Calculated properties

r²SCAN+U ΔSCF, scaled to measurement gives monoclinic Ca$_2$Si$_5$N$_8$ (Cc, #9) an estimated E$_{abs}$ (Ce³⁺, lowest 4f→5d) of 3.02 eV.
MS0 predicts that rhombohedral BaNiTe$_2$O$_8$ (R$\bar{3}$, #148) has a formation energy per atom of -1.43 eV per atom.
r²SCAN+rVV10 predicts that MgCdGeCl6 (P42nm) has an EFG V$_{zz}$ (Mg) of -0.33 ×10²¹ V/m², an electric field gradient asymmetry η at the magnesium nucleus of 0.62, an unsigned quadrupole coupling constant (QCC) of Mg of 1.60 MHz, a max. NQR freq. (Mg) of 0.451 MHz, an EFG V$_{zz}$ (Cd) of -2.17 ×10²¹ V/m² and an electric field gradient asymmetry η at the cadmium nucleus of 0.74.
PET-OMAD-S (machine-learned potential) predicts that rhombohedral ordered Sn$_{0.2}$Ge$_{0.8}$S$_{0.8}$Te$_{0.2}$ (R3m, #160) has a C$_{44}$ of 35.72 GPa, a polycrystalline Poisson's ratio ν (Hill average) of 0.280, a v$_L$ (polycrystal) of 3.794 km s⁻¹, an isotropic aggregate V$_S$ of 2.099 km s⁻¹ and a θ$_D$ from elastic constants of 250.2 K.
optB88-vdW predicts that NiPtAl2 (P4/mmm) (on the lattice of RuPtAl2) has a lowest zone-center optical phonon frequency (negative if imaginary) of 76.64 1/cm.
GGA-PBEsol predicts that Sn3Ge12Pb (P3m1) (+1% uniaxial strain along [11-20]) has a strain energy E$_s$ of 0.578 meV atom⁻¹ and a uniaxial stress σ (positive in tension) of 0.777 GPa.
Boltzmann equation in r²SCAN predicts that chalcopyrite CdGeAs$_2$ (I$\bar{4}$2d, #122) (temperature: 300) has a κ$_l$,avg at T = 300 K (r²SCAN) of 7.26 W/m-K, a lowest principal lattice thermal conductivity at 300 K from the phonon Boltzmann equation with r2SCAN force constants of 7.20 W/m-K, a ratio of κ$_L$ in the most conductive direction to that in the least conductive at 300 K (Boltzmann transport, r²SCAN) of 1.02, a mean phonon Γ/ω at 300 K (r2SCAN BTE) of 1.30 % and a fraction of the phonon thermal conductivity carried by interband tunneling at 300 K (r2SCAN BTE) of 1.65 %. When it is measured, the thermal conductivity is 4.8 W/(m K) (chalcopyrite, 300 K).
r²SCAN gives monoclinic Ba$_6$Ca$_3$Mg (P2$_1$/m, #11) a formation energy per atom of -0.01 eV per atom.